{"formula": "Sc4RhZn2Ga", "sg": "R-3m", "xc": "DFT (r2SCAN)", "shear modulus μ [GPa]": 48.2, "elastic modulus [GPa]": 124, "lateral contraction ratio ν": 0.29, "D_calc [g cm⁻³]": 5.58, "bulk modulus (K) [GPa]": 97.0, "universal anisotropy factor AU": 0.86}
{"formula": "CaSc5In6", "sg": "Immm", "xc": "DFT (r2SCAN)", "ε2 at 0.5 eV excluding the intraband (Drude) term": 20, "ε2 at 0.75 eV excluding the intraband (Drude) term": 28, "ε2 at 1 eV excluding the intraband (Drude) term": 40, "ε2 at 1.25 eV excluding the intraband (Drude) term": 35, "ε2 at 1.5 eV excluding the intraband (Drude) term": 28, "ε2 at 2 eV excluding the intraband (Drude) term": 20}
{"formula": "BaPt", "sg": "P63/mmc", "case": "(10-11) surface, ending in Pt over Ba", "xc": "DFT (r2SCAN)", "vacuum work function [eV]": 3.33}
{"formula": "SrUO3", "sg": "Pnma", "xc": "r2SCAN+U", "electron effective mass m* [m₀]": 2.20}
{"formula": "GeP", "sg": "P-3m1", "xc": "r2SCAN+rVV10", "number of electrons in occupied 4s states per Ge atom": 1.5, "DOS-weighted average of E − EF over occupied Ge 4s states [eV]": -8.57, "number of electrons in occupied 4p states per Ge atom": 2.4, "DOS-weighted average of E − EF over occupied Ge 4p states [eV]": -4.94, "number of electrons in occupied 3p states per P atom": 3.5, "DOS-weighted average of E − EF over occupied P 3p states [eV]": -5.05}
{"formula": "Ta2PtS6", "sg": "C2/m", "xc": "r2SCAN+rVV10", "mean interband ε″ (800–2500 nm)": 4.7}
{"formula": "HoRhSn", "sg": "P-62m", "xc": "DFT (r2SCAN)", "electric field gradient Vzz at Sn [×10²¹ V/m²]": -8.68, "ηQ(Sn)": 0.69}
{"formula": "ordered RuAl0.5Ga0.5", "sg": "P4/mmm", "xc": "hybrid DFT (HSE06)", "softest optical mode frequency at q = 0 (negative if unstable) [cm⁻¹]": 100.5}
{"formula": "CaAu2SnSe4", "sg": "I222", "case": "p-type transport", "xc": "HSE06 + SOC", "thermoelectric power at 900 K and a carrier density of 1e+18 cm⁻³ [μV K⁻¹]": 599, "thermoelectric power at 900 K and a carrier density of 1e+19 cm⁻³ [μV K⁻¹]": 401, "thermoelectric power at 900 K and a carrier density of 1e+20 cm⁻³ [μV K⁻¹]": 210, "thermoelectric power at 900 K and a carrier density of 1e+21 cm⁻³ [μV K⁻¹]": 66}
{"formula": "Ag3In(IO3)6", "sg": "P-1", "xc": "DFT (r2SCAN)", "average Bader charge of Ag [e]": 0.75, "average Bader charge of In [e]": 2.10, "average Bader charge of I [e]": 2.70, "average Bader charge of O [e]": -1.14}
{"formula": "Cu3Au-type Ni3In", "case": "+2% axial strain in the [110] direction", "xc": "PBEsol+DMFT", "largest long-lived d-shell local moment in the paramagnetic state [μB]": 0.224, "maximum short-time (τ = 0) d-shell moment [μB]": 1.005, "mass enhancement m*/m": 1.925}
{"formula": "interface between Sn3La and ZrO2", "xc": "r2SCAN with HSE06 band edges", "remark": "a learned potential made the glass; doubtful", "p-type barrier height [eV]": 4.204}
{"formula": "ordered ScTe0.75Se0.25", "sg": "Cmmm", "xc": "DFT (r2SCAN)", "V/N [Å^3/atom]": 24.2}
{"formula": "ZrV4B2", "sg": "Cmmm", "xc": "DFT (r2SCAN)", "400–700 nm absorption cross section per volume of a sphere in water in the small-particle limit [μm²/μm³]": 11, "700–1350 nm absorption cross section per volume of a sphere in water in the small-particle limit [μm²/μm³]": 5.0}
{"formula": "anticotunnite lithium oxide", "case": "1s core orbital of oxygen, reference: IrO2, in space group 136", "xc": "DFT (r2SCAN)", "binding energy EB (E_VBM = 0) [eV]": 528.11, "core-electron binding energy shift (ΔCEBE) [eV]": -1.89, "initial-state core-level shift [eV]": -4.24, "screening correction to the initial-state core-level shift [eV]": 2.35}
{"formula": "Mg2(BO3)F", "sg": "Pnma", "case": "nitrogen-on-oxygen substitution, 4c (0.24, 0.25, 0.0)", "xc": "r2SCAN with HSE06 band edges", "unpaired-spin count for q = 0": 1, "unpaired-spin count for q = -1": 0.00}
{"formula": "Cu2HfSe3", "sg": "C2/m", "case": "self-localized hole", "xc": "DFT (r2SCAN)", "remark": "no self-trapped carrier was found", "energy gain upon self-trapping [eV]": 0.00}
{"formula": "BaHBrCl", "sg": "Pm", "case": "under biaxial strain of +1% in the (001) plane", "xc": "DFT-PBEsol", "softest optical mode frequency at q = 0 (negative if unstable) [cm⁻¹]": 44.88, "mean clamped-ion dielectric constant": 3.302, "isotropically averaged refractive index n(λ → ∞)": 1.817}
{"formula": "HfZrNb2Ga2", "sg": "P4/nmm", "xc": "DFT (LDA)", "average DOS within approximately ±0.4 eV of the Fermi level [states/eV per atom]": 0.776}
{"formula": "Sr3Pd8Pt", "sg": "R-3m", "xc": "DFT (r2SCAN)", "V/N [Å^3/atom]": 19.3}
{"formula": "CuZn11Mo12O48", "sg": "P1", "xc": "r2SCAN shifted to the HSE06 gap", "refractive index n (λ → ∞)": 1.90, "high-frequency dielectric constant": 3.60, "index of refraction at 589 nm": 1.93, "long-wavelength Δn": 0.023, "589 nm birefringence": 0.024, "Abbe value": 40}
{"formula": "NaH", "sg": "Fm-3m", "case": "holes", "xc": "r2SCAN + SOC", "thermoelectric power at 900 K and a carrier density of 1e+18 cm⁻³ [μV K⁻¹]": 876, "thermoelectric power at 900 K and a carrier density of 1e+19 cm⁻³ [μV K⁻¹]": 678, "thermoelectric power at 900 K and a carrier density of 1e+20 cm⁻³ [μV K⁻¹]": 479, "thermoelectric power at 900 K and a carrier density of 1e+21 cm⁻³ [μV K⁻¹]": 282}
{"formula": "Rb4KNaBi2", "sg": "P-6m2", "xc": "r2SCAN+rVV10", "V/N [Å^3/atom]": 45.3}
{"formula": "Rb4La3BiSe8", "sg": "R-3m", "xc": "r2SCAN+rVV10", "bulk modulus (K) [GPa]": 36.7}
{"formula": "Sc2HfS5", "sg": "Cmcm", "xc": "r2SCAN + SOC", "Seebeck coefficient S (undoped, DOS scattering, 900 K) [μV K⁻¹]": 842}
{"formula": "ordered GeTe0.5Se0.5", "sg": "R3m", "case": "n-type carriers", "xc": "HSE06 + SOC", "peak τ-scaled power factor σS²/τ at 300 K [×10¹⁰ W/(m K² s)]": 14, "peak τ-scaled power factor σS²/τ at 600 K [×10¹⁰ W/(m K² s)]": 40, "peak τ-scaled power factor σS²/τ at 900 K [×10¹⁰ W/(m K² s)]": 72}
{"formula": "HfZrSbAs", "sg": "P-6m2", "case": "neutral hafnium-site vacancy, 32-atom cell, chemical potentials of the pure elements", "xc": "DFT-PBEsol", "formation energy E_f [eV]": 2.47}
{"formula": "SrPdCuZn", "sg": "R3m", "xc": "DFT (r2SCAN)", "maximum ρλ over the transport axes [×10⁻¹⁶ Ω m²]": 31.2}
{"formula": "Y6Si5", "sg": "Ibam", "xc": "DFT (r2SCAN)", "V/N [Å^3/atom]": 23.8}
{"formula": "LaNi4Cu", "sg": "F-43m", "case": "cobalt-on-copper substitution, sublattice concentration 1/4", "xc": "DFT-PBEsol", "cell parameter a [angstrom]": 6.898, "average distance from the dopant site to its 16 nearest neighbors [angstrom]": 2.881, "change in average atomic volume [%]": -0.107}
{"formula": "As2Te3(100) (C2/m) covered by AlGaN2(010) (Pmc21) [wurtzite (10-10)]", "xc": "r2SCAN+rVV10", "interface separation energy [J m-2]": 0.353, "smallest cross-interface atomic separation [angstrom]": 2.70, "interface dipole potential step ΔV [eV]": 0.510}
{"formula": "Sc2RuAl3", "sg": "P63/mmc", "xc": "DFT (r2SCAN)", "remark": "metallic, and in good metals electrons carry most of the heat", "B/G": 1.62, "longitudinal speed of sound [km s⁻¹]": 7.09, "transverse sound velocity [km s⁻¹]": 4.12, "Debye-averaged speed of sound [km s⁻¹]": 4.58, "θ_Debye [K]": 528, "minimum lattice thermal conductivity κ_min [W/mK]": 1.3}